Calculated properties

## Cs2PbBr4 (#12), biaxial ε_∥ = +2%, (010) plane
r²SCAN results
lowest optical phonon at the zone centre (negative if imaginary): 35.08 cm⁻¹
mean electronic relative permittivity: 3.291
long-wavelength refractive index (mean over directions): 1.814

## Sc4Ru2RhGa (R-3m)
r²SCAN results
mean Bader charge (Sc): 1.50 e
mean Bader charge (Ru): -1.69 e
mean Bader charge (Rh): -1.63 e
mean Bader charge (Ga): -1.01 e

## NiSi3P4 (#121)
r²SCAN + spin-orbit coupling results
remark: The undoped crystal's own electrons and holes change the coefficient by 10 μV/K or more up to 10¹⁹ per cm³ at 600 K and up to 10²⁰ at 900 K, and the second set's often at heavier doping and lower temperature too. Those values hang on the gap, and on giving electrons and holes the same relaxation time. r2SCAN usually makes a gap too narrow. HSE06 gives these bands a gap of 0.90 eV
undoped Seebeck coefficient (a, 300 K): -27 μV/K
undoped Seebeck coefficient (a, 600 K): -4 μV/K
undoped Seebeck coefficient (a, 900 K): -9 μV/K
undoped Seebeck coefficient (c, 300 K): 648 μV/K
undoped Seebeck coefficient (c, 600 K): 197 μV/K
undoped Seebeck coefficient (c, 900 K): 71 μV/K

## Cs2KAsO4 (#11)
r²SCAN results
electron density of states mass: 0.43 m_e
effective density of conduction states at 300 K: 7.1e+18 per cm³
distance to the next conduction band: 1.46 eV
hole mass: 18 m_e
hole density of states mass: 21 m_e
effective density of valence states at 300 K: 2.5e+21 per cm³

## Cd3ZnTe4 (#160)
GGA-PBEsol results
remark: doubtful
mean electronic relative permittivity: 9.156
long-wavelength refractive index (mean over directions): 3.026

## Sc5Mg2Ni2Cu (#127)
r²SCAN results
interband ε2 (0.5 eV): 88
interband ε2 (0.75 eV): 56
interband ε2 (1 eV): 33
interband ε2 (1.25 eV): 23
interband ε2 (1.5 eV): 18
interband ε2 (2 eV): 13

## TaMoMn4 (#216)
r²SCAN results
remark: With all its spins parallel, the crystal lies 110 meV per spin above this order in r2SCAN, which is far less than in the model. So its spins don't follow the model, and none of these values can be relied on
Curie Weiss temperature: -2230 K

## Ba2NiN2 (#139)
r²SCAN results
mean phonon frequency (Ba): 92 cm-1
mean phonon frequency (Ni): 206 cm-1
mean phonon frequency (N): 368 cm-1

## Ti3Pt2NiGa3 (#189)
PET-OMat-S (machine-learned potential) results
volume: 15.2 Å³/atom

## Ba2MgBiAs (Cmc21), at 600 K
r²SCAN+rVV10 results
median speed (heat carriers along the best direction): 1.3 km/s
median lifetime (heat carriers along the best direction): 7.5 ps

## Cs2Pt3Se4 (#69)
r²SCAN results
volume: 29.9 Å³/atom

## InCrTeO6 (P-31c)
r²SCAN+U results
energy above hull: 13 meV/atom
density: 6.29 g/cm³
formation energy with spin-orbit coupling: -1.771 eV/atom